{"formula": "SrAuZn₂Ga", "sg": "Imm2", "case": "lattice fixed to that of SrCuZn₂Ga", "xc": "HSE12+SOC", "density of states within about 0.2 eV of the Fermi level [states/eV per atom]": 0.377}